Within DFT-HSE06, triclinic LiH₄IO₆·H₂O (No. 2) is found to have a calculated band gap of 4.70 eV.
Within r2SCAN+rVV10 with HSE06 band edges, a cubic BP(110)/cubic AlAs(110) junction is found to have a valence offset (film less substrate) of 0.448 eV and a conduction offset (film less substrate) of 0.418 eV.
Within DFT-r2SCAN, Y2Zr2O7 (P21) is found to have an energy above hull of 71 meV/atom, a cohesive energy of 7.35 eV/atom and a density of 5.41 g/cm³.
Within rVV10, monoclinic C₁₀F₈ (No. 14) (at 1 GPa) is found to have a lowest optical phonon at the zone centre (negative if imaginary) of 36.03 cm⁻¹.
Within DFT-r2SCAN, trigonal Hf₂GeAsS₄(0001) surface (No. 164) is found to have a surface ionization energy of 5.51 eV.
Within r2SCAN+rVV10 with HSE06 band edges, W(110) in contact with AlN(11−20) is found to have an electron barrier of 2.67 eV.
Within DFT-HSE06, triclinic PbCd₃Se₂S₂ (No. 1) (P1 order with 68% unlike pairs) (remark: doubtful: it includes the strain energy of another functional's geometry) is found to have an energy relative to the Cm order with 64% unlike pairs of 7.187 meV/atom.
Within DFT-HSE06, orthorhombic Rb₂CoF₅ (No. 47) is found to have a calculated band gap of 4.10 eV.
monoclinic EuCl₃·6H₂O (No. 13) was studied in r2SCAN+rVV10, where its isochoric specific heat at 298 K equals 0.862 J/(g K).
monoclinic Be₅Al₆O₁₄ (No. 4) was studied in DD-RSH-CAM, where its calculated band gap equals 9.90 eV.
Within DFT-r2SCAN, rhombohedral Ca₄Ag₂Au (No. 166) is found to have an interband ε2 (3 eV) of 4.5 and an interband ε2 (5 eV) of 2.6.
Within r2SCAN+rVV10, orthorhombic CsCeMnTe₃ (No. 63) is found to have a sizes of spin moments (with spin-orbit coupling, Ce) of 1.03 μB and a sizes of spin moments (with spin-orbit coupling, Mn) of 4.30 μB.
tetragonal Rh₄IrGa₅ (No. 123) was studied in DFT-r2SCAN, where its interband ε2 (3 eV) equals 12 and its interband ε2 (5 eV) equals 5.1.
Within r2SCAN+rVV10, monoclinic Sr₆PtN (No. 12) is found to have a resistivity times mean free path along worst axis of 53.5 ×10⁻¹⁶ Ω m² and a spin polarisation of current of 12 %.
orthorhombic Sc₃Rh₄As₄ (No. 71) was studied in DFT-r2SCAN, where its unscreened plasma energy of free electrons equals 2.74 eV, its least unscreened plasma energy over polarisations equals 2.00 eV, its lowest plasmon equals 19.46 eV, its sunlight absorbed by an opaque piece equals 50 %, its daylight through a 10 nm film equals 23 % and its width of hyperbolic range equals 0.00 eV.
La2Au6Sn (P-3m1) was studied in DFT-r2SCAN, where its reflectance (450 nm) equals 53 %, its reflectance (550 nm) equals 61 %, its reflectance (633 nm) equals 61 % and its reflectance (650 nm) equals 61 %.
Within DFT-r2SCAN, AgPd(IO3)3 (P-1) is found to have a distance to the next valence band of 0.00 eV.
Within MACE-MPA-0 (machine-learned potential), hexagonal Zr₄MoN₃ (No. 194) is found to have an energy of formation of -1.24 eV/atom.
rhombohedral LaNdN₂ (No. 166) was studied in DFT-r2SCAN (remark: 4f levels left out), where its calculated least direct gap equals 0.32 eV.
orthorhombic Cs₂Pd₃(P₂O₇)₂ (No. 36) was studied in DFT-r2SCAN, where its electron density of states mass equals 9.5 m_e, its effective density of conduction states at 300 K equals 7.3e+20 per cm³, its distance to the next conduction band equals 0.00 eV, its hole mass equals 11 m_e, its hole density of states mass equals 8.8 m_e and its effective density of valence states at 300 K equals 6.6e+20 per cm³.
tetragonal SrHg₃Ga (No. 107) was studied in DFT-r2SCAN, where its lowest optical phonon at the zone centre (negative if imaginary) equals 23.14 cm⁻¹.
Within DFT-r2SCAN, triclinic NiPt (No. 1) is found to have a log moment slope with log volume of 0.67 and a hydrostatic bulk modulus of 219 GPa.
orthorhombic CrB(111) with a monoclinic TaAs₂(20-1) overlayer was studied in r2SCAN+rVV10, where its work of separation equals 2.44 J/m², its shortest distance across equals 2.18 Å and its contact potential equals 0.327 eV.
Within DFT-r2SCAN, monoclinic BaUTiO₆(100) surface (No. 14) (top layer Ba, then O) is found to have an outer atoms move out from slab middle (Ba) of -0.41 Å.
Within DFT-r2SCAN, orthorhombic Ag₃Au₈Zn₂ (No. 65) is found to have an electrons per atom (filled shells, Ag 4d) of 9.9, a band centre from the Fermi level (filled shells, Ag 4d) of -4.44 eV, an electrons per atom (filled shells, Au 5d) of 9.8, a band centre from the Fermi level (filled shells, Au 5d) of -4.51 eV, an electrons per atom (filled shells, Zn 3d) of 10 and a band centre from the Fermi level (filled shells, Zn 3d) of -7.65 eV.
Within DFT-r2SCAN, fergusonite LaNbO4 (C2/c) is found to have a bulk over shear modulus of 2.63, a longitudinal sound speed of 5.15 km/s, a transverse sound speed of 2.58 km/s, a mean sound speed of 2.90 km/s, a Debye temperature of 358 K and a minimum lattice thermal conductivity of 0.99 W/(m K).
Within DFT-r2SCAN, monoclinic Ag₄TeO₅ (No. 15) is found to have an energy of formation of -0.54 eV/atom.
monoclinic C₄H₂KN₅O₆ (No. 14) was studied in r2SCAN+rVV10, where its hole mass (at 27° from [101]) equals 15 m_e, its hole mass (along b) equals 23 m_e and its hole mass (at 3° from [10−1]) equals 44 m_e.
Pb2SeBr2 (R-3m) (-1.2% uniaxial strain along [1-100]) was studied in r2SCAN+rVV10, where its hole mass (harmonic mean over directions) equals 0.524 m_e, its energy relative to the unstrained cell equals 0.519 meV/atom and its uniaxial stress, positive in tension equals -0.402 GPa.
Within DFT-PBEsol, monoclinic Ag₁₀InSn (No. 12) (+1.5% biaxial strain in the (001) plane) is found to have a volume of 17.6 Å³/atom.
Ni7Sn (P-6m2) (on the lattice of Ni7Ge) was studied in DFT-r2SCAN, where its calculated band gap equals 0.00 eV.
hexagonal Ta₂RuN (No. 187) was studied in PBEsol+DMFT, where its calculated band gap equals 0.00 eV.